Crystal	Space group	Case	Theory	Remark	Result	measured
CoVS2	Pnma	-	DFT-r2SCAN	-	formation energy -0.8 eV per atom	-
In2O7W	P-1	-	r2SCAN+rVV10	-	density 6.94 g/cm³; energy above competing phases 59 meV/atom; cohesive energy 5.21 eV/atom	-
ScTaO4	Pmn21	(100) surface, 5.9 Å film	rMS-RPBEl	-	surface electron affinity 2.3 eV	-
Hg2P4SiSn	I-4	-	DFT-r2SCAN	-	bulk over shear modulus 1.98; longitudinal sound speed 4.54 km/s; transverse sound speed 2.49 km/s; mean sound speed 2.78 km/s; Debye temperature 290 K; minimum lattice thermal conductivity 0.65 W/(m K)	-
Cr3NaO8	C2/m	-	r2SCAN+U	-	elastic constant (C46) 6.5 GPa	-
AgAu3	P6_3/mmc	-	DFT-r2SCAN	-	permittivity at 633 nm (ε1) -13; permittivity at 633 nm (ε2) 3.4	-
CoO4Ru	P2_1/c	-	r2SCAN+U	-	elastic constant (C11) 342 GPa; elastic constant (C12) 173 GPa; elastic constant (C13) 146 GPa; elastic constant (C22) 253 GPa; elastic constant (C23) 166 GPa; elastic constant (C33) 379 GPa	-
Mg3BN3	P4/mmm	-	DFT-PBEsol	-	elastic constant C33 267.5 GPa; elastic constant C44 20.50 GPa; Poisson's ratio (Hill average) 0.314; longitudinal speed of sound in a polycrystal 8.172 km/s; transverse speed of sound in a polycrystal 4.259 km/s; elastic Debye temperature 644.4 K	-
C15H12CoN6O3	P-1	-	r2SCAN+rVV10	-	exfoliation energy 17.4 meV/Å²; exfoliation energy 34 meV/atom; layer ionisation energy 5.01 eV; layer electron affinity 3.85 eV; layer net moment 3 μB per formula unit	-
CrFO4S	P-1	at 300 K	r2SCAN+U	-	median free path (heat carriers) 17 nm; median speed (heat carriers) 3.4 km/s; median lifetime (heat carriers) 5.3 ps	-
Ni8RuSe8	Fm-3m	-	r2SCAN with spin–orbit coupling	-	orbital moments (spins along a, Ni) 0.009 μB	-
BaCuSb	P6_3/mmc	-	r2SCAN, harmonic	-	top of the phonon spectrum by r2SCAN 168 cm⁻¹; lowest phonon among the waves that double the cell (negative if imaginary) by r2SCAN 37 cm⁻¹; ratio of the lowest phonon gap's upper edge to its lower (1 if there is no gap) by r2SCAN 1; root-mean-square displacement of Sb along one axis at 0 K by r2SCAN 0.0387 Å; mean frequency of Sb's vibrations by r2SCAN 109 cm⁻¹; mean force constant of Sb by r2SCAN 97 N/m	-
LaOI	P4/nmm	-	r2SCAN+rVV10	without LO-TO splitting	highest zone-center phonon frequency 460 cm⁻¹	-
Ba5Bi4	Cmce	at 1 GPa	DFT-r2SCAN	-	lattice constant a 17.95 Å; lattice constant b 9.163 Å; lattice constant c 9.204 Å; density 6.679 g/cm³; mean distance to the nearest neighbour 3.427 Å; shortest distance from Bi to its first shell of neighbours 3.061 Å	-
Co2PdV2	P4/mbm	-	DFT-r2SCAN	-	permittivity at 633 nm (ε1) 14; permittivity at 633 nm (ε2) 37	-
CsTeTl	P3m1	-	SevenNet-0 (machine-learned potential)	doubtful: it relaxed to a cell whose proportions differ from the given one's by over 8%	formation energy -0.7 eV per atom	-
Cr2Se2ICl	Pmm2	-	r2SCAN+rVV10	-	sizes of spin moments (with spin-orbit coupling, Cr) 2.88 μB; sizes of spin moments (with spin-orbit coupling, Se) 0.15 μB; net spin moment (with spin-orbit coupling) 6.01 μB per formula unit	-
MnP3O9 (manganese(III) metaphosphate)	Pccn	-	r2SCAN+U	has imaginary modes	most imaginary phonon frequency -21 cm-1; highest phonon frequency 1332 cm-1	-
Sr2CuGe2O7	P-421m	(100) surface, 12.4 Å film	r2SCAN+D3(BJ)	-	surface energy 1.2 J/m²	-
Bi5LaO9	Cm	-	DD-RSH-CAM with spin-orbit coupling	-	computed excess of the least direct gap over the band gap by DD-RSH-CAM 0.02 eV	-
SnSO4 (stannous sulfate)	P-1	-	r2SCAN with spin–orbit coupling	-	r2SCAN gap with the coupling 3.77 eV	-
DyCd3	Cmcm	-	DFT-r2SCAN	-	shear modulus 26.3 GPa; Young's modulus 69.5 GPa; Poisson ratio 0.32; density 8.97 g/cm³; hydrostatic bulk modulus 63.7 GPa; universal anisotropy index 1.6	-
B5CdO10Rb3	P2_1/c	-	DFT-r2SCAN	-	bulk over shear modulus 3.38; longitudinal sound speed 3.60 km/s; transverse sound speed 1.66 km/s; mean sound speed 1.87 km/s; Debye temperature 225 K; minimum lattice thermal conductivity 0.63 W/(m K)	-
Al2Ba2CaGe2	Immm	-	DFT-r2SCAN	-	field gradient Vzz (Ba) -2.07 ×10²¹ V/m²; field gradient's asymmetry (Ba) 0.41; quadrupole coupling size (Ba) 11.8 MHz; highest NQR line (Ba) 6.07 MHz; field gradient Vzz (Ca) -1.14 ×10²¹ V/m²; field gradient's asymmetry (Ca) 0.67	-
PtRu3Y4	Pmmm	-	DFT-r2SCAN	-	width of hyperbolic range 0.00 eV; mean interband ε2 from 800 to 2500 nm 24	-
MgTi2FeIr2Ga2	P-4m2	-	DFT-r2SCAN	-	mean Bader basin volume (Mg) 5.2 Å³; mean Bader basin volume (Ti) 9.9 Å³; mean Bader basin volume (Fe) 12.6 Å³; mean Bader basin volume (Ir) 24.6 Å³; mean Bader basin volume (Ga) 14.2 Å³	-
2H-zinc sulfide	-	+6.75% shear strain between [0001] and [11-20]	DFT-PBEsol	-	lowest optical phonon at the zone centre (negative if imaginary) 68.84 cm⁻¹; mean lattice thermal conductivity at 300 K 35.81 W/(m K); lattice thermal conductivity across the c axis at 300 K 35.94 W/(m K); lattice thermal conductivity along the c axis at 300 K 35.53 W/(m K); mean lattice thermal conductivity at 300 K with a single isotope of each element 39.96 W/(m K)	unstrained ZnS (F-43m): thermal conductivity 27 W/(m K) (m-ZnS grade); unstrained ZnS (wurtzite, P63mc): thermal conductivity 27 W/(m K) (in the basal plane); unstrained ZnS (zincblende, F-43m): thermal conductivity 26.4 W/(m K) (273 K, mineral)
FeCoGe4	Cmmm	-	DFT-r2SCAN	-	volume 17 Å³ per atom	-
InMgScZn	Pmmm	-	DFT-PBEsol	without LO-TO splitting	highest zone-center phonon frequency 275 cm⁻¹	-
AuBiPd	I4mm	-	DFT-r2SCAN	-	interband ε2 (3 eV) 14; interband ε2 (5 eV) 6.7	-
CoIrNiV	Pmmm	-	MACE-MPA-0 (machine-learned potential)	-	volume 12 Å³ per atom	-
BaGePd2	R-3m	-	DFT-r2SCAN	-	quadrupole coupling size (Pd) 154 MHz; highest NQR line (Pd) 46.1 MHz; field gradient Vzz (Ge) 7.67 ×10²¹ V/m²; field gradient's asymmetry (Ge) 0.00; quadrupole coupling size (Ge) 36.3 MHz; highest NQR line (Ge) 6.06 MHz	-